{"compound": "C10H10Na2O8S2", "space_group": "P21/c", "system": "H vacancy, site 4e at 0.32 0.24 0.87, in equilibrium with the phases into which the crystal would decompose", "method": "r2SCAN+rVV10 with HSE06 band edges", "formation energy with Fermi level at valence band top (charge +1) [eV]": 2.42, "formation energy with Fermi level at valence band top (charge 0) [eV]": 2.19, "formation energy with Fermi level at valence band top (charge -1) [eV]": 5.53}
{"compound": "Ba2Si5N8", "space_group": "Pmn21", "system": "P on Si's site, site 2a at 0 0.95 0.69, in the growth that favours it most", "method": "r2SCAN with HSE06 band edges", "formation energy with Fermi level at valence band top (charge +1) [eV]": -2.19, "formation energy with Fermi level at valence band top (charge 0) [eV]": 1.75, "formation energy with Fermi level at valence band top (charge -1) [eV]": 6.13}
{"compound": "AgCuHgGeS₄", "space_group": "No. 82", "system": "H interstitial (Hᵢ), under the most favorable growth conditions for the defect", "method": "r2SCAN with HSE06 band edges", "formation energy with Fermi level at valence band top (charge +1) [eV]": 0.53, "formation energy with Fermi level at valence band top (charge 0) [eV]": 1.56, "formation energy with Fermi level at valence band top (charge -1) [eV]": 3.12}
{"compound": "CaGeO₃ perovskite", "space_group": "No. 62", "system": "Ca-site vacancy (V_{Ca}), under the most favorable growth conditions for the defect", "method": "r2SCAN with HSE06 band edges", "formation energy with Fermi level at valence band top (charge +2) [eV]": 2.37, "formation energy with Fermi level at valence band top (charge +1) [eV]": 3.92, "formation energy with Fermi level at valence band top (charge 0) [eV]": 4.93, "formation energy with Fermi level at valence band top (charge -1) [eV]": 5.19, "formation energy with Fermi level at valence band top (charge -2) [eV]": 6.52}
{"compound": "Sr2Zr7O16", "space_group": "R-3", "system": "F on O's site, site 18f at 0.01 0.28 0.96, in the growth that favours it most", "method": "r2SCAN with HSE06 band edges", "remark": "further charges may be stable", "formation energy with Fermi level at valence band top (charge +1) [eV]": -3.88}
{"compound": "MgZnTe₂", "space_group": "No. 122", "system": "Te-site vacancy (V_{Te}), under the most favorable growth conditions for the defect", "method": "r2SCAN+rVV10 with HSE06 band edges", "remark": "further charges may be stable", "formation energy with Fermi level at valence band top (charge +2) [eV]": 0.19, "formation energy with Fermi level at valence band top (charge +1) [eV]": 1.56, "formation energy with Fermi level at valence band top (charge 0) [eV]": 2.79, "formation energy with Fermi level at valence band top (charge -1) [eV]": 4.81, "formation energy with Fermi level at valence band top (charge -2) [eV]": 6.89, "formation energy with Fermi level at valence band top (charge -3) [eV]": 10.17}
{"compound": "Zn₄P₆N₁₂S", "space_group": "No. 217", "system": "Mn at the Zn position (Mn_{Zn}), in equilibrium with the competing phases the host would decompose into", "method": "r2SCAN with HSE06 band edges", "formation energy with Fermi level at valence band top (charge -1) [eV]": 5.50}
{"compound": "RbTi₂Br₉", "space_group": "No. 13", "system": "Br self-interstitial (Brᵢ), in equilibrium with the competing phases the host would decompose into", "method": "r2SCAN+rVV10 with HSE06 band edges", "formation energy with Fermi level at valence band top (charge +1) [eV]": 0.86, "formation energy with Fermi level at valence band top (charge 0) [eV]": 2.62, "formation energy with Fermi level at valence band top (charge -1) [eV]": 4.62}